Calculated properties

We ran r2SCAN+rVV10 on orthorhombic PBr$_{7}$ (Pnma, No. 62) and found that its phonon free energy at 50 K is 23 meV/atom, its phonon free energy at 100 K is 14 meV/atom, its phonon free energy at 200 K is -17 meV/atom, its phonon free energy at 298 K is -59 meV/atom, its phonon free energy at 600 K is -231 meV/atom and its phonon free energy at 1000 K is -519 meV/atom. When monoclinic AlAsSe$_{3}$ (C2/m, No. 12) is calculated with r2SCAN+rVV10, the phonon free energy at 50 K is 31 meV/atom, the phonon free energy at 100 K is 25 meV/atom, the phonon free energy at 200 K is 3 meV/atom, the phonon free energy at 298 K is -30 meV/atom, the phonon free energy at 600 K is -172 meV/atom and the phonon free energy at 1000 K is -421 meV/atom. We ran r²SCAN on Ga3VO7 (R3m) and found that its phonon free energy at 50 K is 74 meV/atom, its phonon free energy at 100 K is 72 meV/atom, its phonon free energy at 200 K is 63 meV/atom, its phonon free energy at 298 K is 48 meV/atom, its phonon free energy at 600 K is -36 meV/atom and its phonon free energy at 1000 K is -200 meV/atom. When orthorhombic Ge$_{3}$O$_{4}$ (Pbam, No. 55) is calculated with r²SCAN, the phonon free energy at 50 K is 64 meV/atom, the phonon free energy at 100 K is 62 meV/atom, the phonon free energy at 200 K is 53 meV/atom, the phonon free energy at 298 K is 36 meV/atom, the phonon free energy at 600 K is -52 meV/atom and the phonon free energy at 1000 K is -225 meV/atom. When monoclinic DySCl (P2$_{1}$/c, No. 14) is calculated with r²SCAN, the phonon free energy at 50 K is 32 meV/atom, the phonon free energy at 100 K is 27 meV/atom, the phonon free energy at 200 K is 8 meV/atom, the phonon free energy at 298 K is -22 meV/atom, the phonon free energy at 600 K is -157 meV/atom and the phonon free energy at 1000 K is -395 meV/atom. When rhombohedral BeTe (R-3m, No. 166) is calculated with r2SCAN+rVV10, the phonon free energy at 50 K is 47 meV/atom, the phonon free energy at 100 K is 43 meV/atom, the phonon free energy at 200 K is 26 meV/atom, the phonon free energy at 298 K is 1 meV/atom, the phonon free energy at 600 K is -118 meV/atom and the phonon free energy at 1000 K is -332 meV/atom. When hexagonal YNb$_{3}$S$_{6}$ (P6$_{3}$/mcm, No. 193) is calculated with r²SCAN, the phonon free energy at 50 K is 48 meV/atom, the phonon free energy at 100 K is 46 meV/atom, the phonon free energy at 200 K is 35 meV/atom, the phonon free energy at 298 K is 15 meV/atom, the phonon free energy at 600 K is -86 meV/atom and the phonon free energy at 1000 K is -278 meV/atom. When trigonal Ta$_{2}$MoO$_{6}$ (P-31m, No. 162) is calculated with r2SCAN+U, the phonon free energy at 50 K is 68 meV/atom, the phonon free energy at 100 K is 66 meV/atom, the phonon free energy at 200 K is 58 meV/atom, the phonon free energy at 298 K is 42 meV/atom, the phonon free energy at 600 K is -42 meV/atom and the phonon free energy at 1000 K is -208 meV/atom. We ran r²SCAN on CeHf7O16 (P1) and found that its phonon free energy at 50 K is 66 meV/atom, its phonon free energy at 100 K is 64 meV/atom, its phonon free energy at 200 K is 55 meV/atom, its phonon free energy at 298 K is 39 meV/atom, its phonon free energy at 600 K is -47 meV/atom and its phonon free energy at 1000 K is -218 meV/atom. We ran r²SCAN on triclinic NaPr(SeO$_{4}$)$_{2}$ (P-1, No. 2) and found that its phonon free energy at 50 K is 69 meV/atom, its phonon free energy at 100 K is 67 meV/atom, its phonon free energy at 200 K is 55 meV/atom, its phonon free energy at 298 K is 35 meV/atom, its phonon free energy at 600 K is -60 meV/atom and its phonon free energy at 1000 K is -241 meV/atom. We ran r²SCAN on hexagonal YPtP (P-6m2, No. 187) and found that its phonon free energy at 50 K is 31 meV/atom, its phonon free energy at 100 K is 26 meV/atom, its phonon free energy at 200 K is 5 meV/atom, its phonon free energy at 298 K is -26 meV/atom, its phonon free energy at 600 K is -166 meV/atom and its phonon free energy at 1000 K is -410 meV/atom. We ran r²SCAN on RbEr(SeO3)Cl2 (P21/c) and found that its phonon free energy at 50 K is 46 meV/atom, its phonon free energy at 100 K is 41 meV/atom, its phonon free energy at 200 K is 21 meV/atom, its phonon free energy at 298 K is -8 meV/atom, its phonon free energy at 600 K is -137 meV/atom and its phonon free energy at 1000 K is -366 meV/atom. When cubic perovskite KZnF$_{3}$ is calculated with r²SCAN, the phonon free energy at 50 K is 40 meV/atom, the phonon free energy at 100 K is 37 meV/atom, the phonon free energy at 200 K is 22 meV/atom, the phonon free energy at 298 K is -4 meV/atom, the phonon free energy at 600 K is -122 meV/atom and the phonon free energy at 1000 K is -338 meV/atom. We ran r²SCAN on trigonal AgZnScF$_{6}$ (P-31c, No. 163) and found that its phonon free energy at 50 K is 45 meV/atom, its phonon free energy at 100 K is 41 meV/atom, its phonon free energy at 200 K is 25 meV/atom, its phonon free energy at 298 K is 0.0 meV/atom, its phonon free energy at 600 K is -117 meV/atom and its phonon free energy at 1000 K is -330 meV/atom. When tetragonal K$_{4}$U$_{3}$MoO$_{12}$ (I4/mmm, No. 139) is calculated with r2SCAN+U, the phonon free energy at 50 K is 48 meV/atom, the phonon free energy at 100 K is 46 meV/atom, the phonon free energy at 200 K is 32 meV/atom, the phonon free energy at 298 K is 9 meV/atom, the phonon free energy at 600 K is -101 meV/atom and the phonon free energy at 1000 K is -303 meV/atom. When AgAuSe (P21) is calculated with r2SCAN+rVV10, the phonon free energy at 50 K is 18 meV/atom, the phonon free energy at 100 K is 9 meV/atom, the phonon free energy at 200 K is -22 meV/atom, the phonon free energy at 298 K is -66 meV/atom, the phonon free energy at 600 K is -242 meV/atom and the phonon free energy at 1000 K is -537 meV/atom. We ran r²SCAN on monoclinic KHC$_{3}$O$_{2}$ (P2$_{1}$/c, No. 14) and found that its phonon free energy at 50 K is 141 meV/atom, its phonon free energy at 100 K is 139 meV/atom, its phonon free energy at 200 K is 130 meV/atom, its phonon free energy at 298 K is 116 meV/atom, its phonon free energy at 600 K is 46 meV/atom and its phonon free energy at 1000 K is -91 meV/atom. When monoclinic CuAs$_{2}$O$_{6}$ (C2/m, No. 12) is calculated with r²SCAN, the phonon free energy at 50 K is 81 meV/atom, the phonon free energy at 100 K is 80 meV/atom, the phonon free energy at 200 K is 74 meV/atom, the phonon free energy at 298 K is 62 meV/atom and the phonon free energy at 1000 K is -156 meV/atom. When rhombohedral Sr$_{4}$BiO$_{6}$ (R-3c, No. 167) is calculated with r²SCAN, the phonon free energy at 50 K is 39 meV/atom, the phonon free energy at 100 K is 36 meV/atom, the phonon free energy at 200 K is 20 meV/atom, the phonon free energy at 298 K is -6 meV/atom, the phonon free energy at 600 K is -127 meV/atom and the phonon free energy at 1000 K is -345 meV/atom. When rhombohedral Mn$_{3}$GaVSe$_{8}$ (R3m, No. 160) is calculated with r²SCAN, the phonon free energy at 50 K is 27 meV/atom, the phonon free energy at 100 K is 22 meV/atom, the phonon free energy at 200 K is 1 meV/atom, the phonon free energy at 298 K is -32 meV/atom, the phonon free energy at 600 K is -177 meV/atom and the phonon free energy at 1000 K is -428 meV/atom. We ran r2SCAN+rVV10 on orthorhombic Hf(SO$_{4}$)$_{2}$·4H$_{2}$O (Fddd, No. 70) and found that its phonon free energy at 50 K is 168 meV/atom, its phonon free energy at 100 K is 167 meV/atom, its phonon free energy at 200 K is 161 meV/atom, its phonon free energy at 298 K is 150 meV/atom, its phonon free energy at 600 K is 92 meV/atom and its phonon free energy at 1000 K is -29 meV/atom. We ran r²SCAN on AuSr₂N (Cmcm, #63) and found that its phonon free energy at 50 K is 27 meV/atom, its phonon free energy at 100 K is 21 meV/atom, its phonon free energy at 200 K is -5 meV/atom, its phonon free energy at 298 K is -41 meV/atom, its phonon free energy at 600 K is -195 meV/atom and its phonon free energy at 1000 K is -459 meV/atom. We ran r²SCAN on CrSi2-type TaGe$_{2}$ and found that its phonon free energy at 50 K is 30 meV/atom, its phonon free energy at 100 K is 27 meV/atom, its phonon free energy at 200 K is 9 meV/atom, its phonon free energy at 298 K is -20 meV/atom, its phonon free energy at 600 K is -151 meV/atom and its phonon free energy at 1000 K is -385 meV/atom. When dolomite-type SrMg(CO$_{3}$)$_{2}$ is calculated with r²SCAN, the phonon free energy at 50 K is 103 meV/atom, the phonon free energy at 100 K is 101 meV/atom, the phonon free energy at 200 K is 92 meV/atom, the phonon free energy at 298 K is 77 meV/atom, the phonon free energy at 600 K is 0.0 meV/atom and the phonon free energy at 1000 K is -150 meV/atom. When orthorhombic HgP$_{2}$ (Pna2$_{1}$, No. 33) is calculated with r²SCAN, the phonon free energy at 50 K is 40 meV/atom, the phonon free energy at 100 K is 35 meV/atom, the phonon free energy at 200 K is 14 meV/atom, the phonon free energy at 298 K is -15 meV/atom, the phonon free energy at 600 K is -147 meV/atom and the phonon free energy at 1000 K is -380 meV/atom.